DFT results

## monoclinic NaClO4·H2O [C2/c, #15]
r²SCAN results
heat of formation: -0.78 eV atom⁻¹
experiment: formation enthalpy = -678 kJ/mol for NaClO4(H2O) (monoclinic, 298 K)

## orthorhombic HfPd2Pt5 [Fmmm, #69]
r²SCAN results
average Hf Bader charge: 1.98 e
average Pd Bader charge: -0.01 e
average Pt Bader charge: -0.39 e

## monoclinic ordered TiGe0.75Si0.25 [P21/m, #11], Co as a dilute alloying solute
r²SCAN results
remark: it replaces Ge; with a chemical potential of 0.0 eV for the replaced atom
heat of solution ΔH_sol from the pure element: 0.77 eV

## trigonal Cd5Cu [P-3m1, #164]
HSE06 results
lowest zone-center optical phonon frequency (negative if imaginary): 16.35 cm^-1

## rhombohedral Ca3Pd8In [R3m, #160]
r²SCAN results
real part of the dielectric constant at a wavelength of 633 nm: -7.9
imaginary relative permittivity (2nk) at 633 nm: 16

## BaDy2O4 [Pnma]
r²SCAN+rVV10 results
heat of formation: -3.68 eV atom⁻¹

## monoclinic ordered Sn0.5Ge0.5S [P21/m, #11]
r²SCAN+rVV10 results
electron mass in a direction 27° away from the perpendicular to the b–c plane: 0.31 m0
effective electron mass in the b direction: 0.38 m0
electron effective mass along a direction 5° from [10−1]: 0.80 m0

## HfMoP [P-62m], (11-21) surface
r²SCAN+rVV10 results
surface formation energy: 2.61 J/m²